First-principles data

| Crystal | Space group | Theory | Result |
|---|---|---|---|
| Ge2SiS4 | P2_1/c | r²SCAN+rVV10 | Ge 4s PDOS per atom integrated over occupied states 1.8; Ge 4s-band center vs. VBM (occupied states) -5.89 eV; Ge 4p PDOS per atom integrated over occupied states 1.8; Si 3p PDOS per atom integrated over occupied states 2.2; S 3p PDOS per atom integrated over occupied states 4.5; S 3p-band center vs. VBM (occupied states) -2.61 eV |
| La3Ce2PuN6 | C2/m | DFT (r2SCAN) | Ce 4f PDOS per atom integrated over occupied states 1.0; Ce 4f-band center vs. E_F (occupied states) -1.16 eV; Pu 6d PDOS per atom integrated over occupied states 1.6; Pu 6d-band center vs. E_F (occupied states) -2.83 eV; Pu 5f PDOS per atom integrated over occupied states 5.0; Pu 5f-band center vs. E_F (occupied states) -1.41 eV |
| In3Ta3O6(BO3)2 | P-62m | DFT (r2SCAN) | B 2p PDOS per atom integrated over occupied states 1.1; B 2p-band center vs. VBM (occupied states) -6.18 eV; O 2p PDOS per atom integrated over occupied states 4.9; O 2p-band center vs. VBM (occupied states) -4.06 eV |
| BaCuSi | P213 | DFT (r2SCAN) | Ba 5p PDOS per atom integrated over occupied states 6.0; Ba 5p-band center vs. E_F (occupied states) -13.75 eV; Cu 3d PDOS per atom integrated over occupied states 9.7; Cu 3d-band center vs. E_F (occupied states) -3.45 eV; Si 3p PDOS per atom integrated over occupied states 3.8; Si 3p-band center vs. E_F (occupied states) -2.20 eV |
| Ba3Cu2O4Cl2 | Pmma | r²SCAN+U | Ba 5p PDOS per atom integrated over occupied states 5.9; Ba 5p-band center vs. VBM (occupied states) -11.55 eV; Cu 3d PDOS per atom integrated over occupied states 9.3; Cu 3d-band center vs. VBM (occupied states) -3.78 eV; O 2p PDOS per atom integrated over occupied states 5.3; O 2p-band center vs. VBM (occupied states) -2.17 eV |
| SRO | P6_3/mmc | DFT (r2SCAN) | Ru 4d PDOS per atom integrated over occupied states 5.9; Ru 4d-band center vs. E_F (occupied states) -4.39 eV; O 2p PDOS per atom integrated over occupied states 5.0; O 2p-band center vs. E_F (occupied states) -4.57 eV |
| CsAuS2 | P4/mbm | r²SCAN+rVV10 | Cs 5p PDOS per atom integrated over occupied states 6.0; Cs 5p-band center vs. VBM (occupied states) -7.86 eV; Au 5d PDOS per atom integrated over occupied states 9.1; Au 5d-band center vs. VBM (occupied states) -4.35 eV; S 3p PDOS per atom integrated over occupied states 4.8; S 3p-band center vs. VBM (occupied states) -2.20 eV |
| BaMg2Ag2Sn2 | R-3m | DFT (r2SCAN) | Sn 5p PDOS per atom integrated over occupied states 4.0; Sn 5p-band center vs. E_F (occupied states) -2.25 eV |
| TiNiPtGa | I-4m2 | DFT (r2SCAN) | Ti 3d PDOS per atom integrated over occupied states 2.9; Ti 3d-band center vs. E_F (occupied states) -2.56 eV; Ni 3d PDOS per atom integrated over occupied states 8.8; Ni 3d-band center vs. E_F (occupied states) -2.33 eV; Pt 5d PDOS per atom integrated over occupied states 8.9; Pt 5d-band center vs. E_F (occupied states) -4.48 eV |
| C14H15BrN2O | P2_1 | r²SCAN+rVV10 | C 2p PDOS per atom integrated over occupied states 2.8; C 2p-band center vs. VBM (occupied states) -4.80 eV; H 1s PDOS per atom integrated over occupied states 0.7; H 1s-band center vs. VBM (occupied states) -5.58 eV; O 2p PDOS per atom integrated over occupied states 4.8; O 2p-band center vs. VBM (occupied states) -3.26 eV |
| Na3Sc3SnO8 | R-3m | DFT (r2SCAN) | Sc 3d PDOS per atom integrated over occupied states 1.2; Sc 3d-band center vs. VBM (occupied states) -1.98 eV; Sn 5s PDOS per atom integrated over occupied states 0.6; Sn 5s-band center vs. VBM (occupied states) -5.42 eV; Sn 5p PDOS per atom integrated over occupied states 0.9; Sn 5p-band center vs. VBM (occupied states) -3.15 eV |
| VCr2Ge | Ama2 | DFT (r2SCAN) | V 3d PDOS per atom integrated over occupied states 4.0; V 3d-band center vs. E_F (occupied states) -2.02 eV; Cr 3d PDOS per atom integrated over occupied states 5.2; Cr 3d-band center vs. E_F (occupied states) -2.18 eV; Ge 4s PDOS per atom integrated over occupied states 1.3; Ge 4s-band center vs. E_F (occupied states) -10.11 eV |
| Hf2NiPdCu2Ga2 | P-4m2 | DFT (r2SCAN) | Cu 3d PDOS per atom integrated over occupied states 9.7; Cu 3d-band center vs. E_F (occupied states) -3.61 eV; Ga 4s PDOS per atom integrated over occupied states 1.1; Ga 4s-band center vs. E_F (occupied states) -7.37 eV; Ga 4p PDOS per atom integrated over occupied states 2.7; Ga 4p-band center vs. E_F (occupied states) -3.38 eV |
| V2Rh2Au | P4/mbm | DFT (r2SCAN) | V 3d PDOS per atom integrated over occupied states 3.8; V 3d-band center vs. E_F (occupied states) -2.09 eV; Rh 4d PDOS per atom integrated over occupied states 8.3; Rh 4d-band center vs. E_F (occupied states) -3.29 eV; Au 5d PDOS per atom integrated over occupied states 9.6; Au 5d-band center vs. E_F (occupied states) -4.71 eV |
| LaNi4Pt | Cmmm | DFT (r2SCAN) | La 5d PDOS per atom integrated over occupied states 2.4; La 5d-band center vs. E_F (occupied states) -3.11 eV; La 4f PDOS per atom integrated over occupied states 0.3; La 4f-band center vs. E_F (occupied states) -2.02 eV; Ni 3d PDOS per atom integrated over occupied states 8.8; Ni 3d-band center vs. E_F (occupied states) -1.86 eV |
| Sr2ScAg3Sb4 | P-4m2 | r²SCAN+rVV10 | Sc 3d PDOS per atom integrated over occupied states 1.9; Sc 3d-band center vs. E_F (occupied states) -2.16 eV; Ag 4d PDOS per atom integrated over occupied states 9.8; Ag 4d-band center vs. E_F (occupied states) -5.66 eV; Sb 5s PDOS per atom integrated over occupied states 1.7; Sb 5s-band center vs. E_F (occupied states) -9.97 eV |
| TaMo | P21/m | DFT (r2SCAN) | Ta 5d PDOS per atom integrated over occupied states 3.9; Ta 5d-band center vs. E_F (occupied states) -2.15 eV; Mo 4d PDOS per atom integrated over occupied states 5.3; Mo 4d-band center vs. E_F (occupied states) -2.15 eV |
| Sc2Pd3Cu2 | C2/m | DFT (r2SCAN) | Sc 3d PDOS per atom integrated over occupied states 1.8; Sc 3d-band center vs. E_F (occupied states) -2.42 eV; Pd 4d PDOS per atom integrated over occupied states 9.4; Pd 4d-band center vs. E_F (occupied states) -3.16 eV; Cu 3d PDOS per atom integrated over occupied states 9.7; Cu 3d-band center vs. E_F (occupied states) -2.85 eV |
| magnesium cyanamide | I-42d | DFT (r2SCAN) | C 2p PDOS per atom integrated over occupied states 1.9; C 2p-band center vs. VBM (occupied states) -4.45 eV; N 2p PDOS per atom integrated over occupied states 4.2; N 2p-band center vs. VBM (occupied states) -2.95 eV |
| Ca2Ni6BP | R-3m | DFT (r2SCAN) | Ni 3d PDOS per atom integrated over occupied states 8.9; Ni 3d-band center vs. E_F (occupied states) -1.96 eV; B 2p PDOS per atom integrated over occupied states 3.0; B 2p-band center vs. E_F (occupied states) -4.06 eV; P 3p PDOS per atom integrated over occupied states 4.1; P 3p-band center vs. E_F (occupied states) -4.95 eV |
| Y2ZnGa | P4/mmm | DFT (r2SCAN) | Y 4d PDOS per atom integrated over occupied states 2.3; Y 4d-band center vs. E_F (occupied states) -1.86 eV; Zn 3d PDOS per atom integrated over occupied states 9.9; Zn 3d-band center vs. E_F (occupied states) -7.23 eV; Ga 4s PDOS per atom integrated over occupied states 1.2; Ga 4s-band center vs. E_F (occupied states) -6.32 eV |
| BaPr2PdO5 | P4/mbm | DFT (r2SCAN) | Ba 5p PDOS per atom integrated over occupied states 5.9; Ba 5p-band center vs. VBM (occupied states) -11.66 eV; Pr 5d PDOS per atom integrated over occupied states 1.3; Pr 5d-band center vs. VBM (occupied states) -2.78 eV; Pd 4d PDOS per atom integrated over occupied states 8.5; Pd 4d-band center vs. VBM (occupied states) -2.20 eV |
| SrOsO4 | Pbcm | DFT (r2SCAN) | Os 5d PDOS per atom integrated over occupied states 5.1; Os 5d-band center vs. E_F (occupied states) -5.47 eV; O 2p PDOS per atom integrated over occupied states 4.9; O 2p-band center vs. E_F (occupied states) -4.18 eV |
| CrMnPd4Ga2 | P4/mmm | DFT (r2SCAN) | Cr 3d PDOS per atom integrated over occupied states 4.9; Cr 3d-band center vs. E_F (occupied states) -2.02 eV; Mn 3d PDOS per atom integrated over occupied states 5.4; Mn 3d-band center vs. E_F (occupied states) -3.65 eV; Pd 4d PDOS per atom integrated over occupied states 9.3; Pd 4d-band center vs. E_F (occupied states) -3.83 eV |